* Na3Cd2TaO6 (space group C2/m): r2SCAN+rVV10 net moment 0.00 μB/formula unit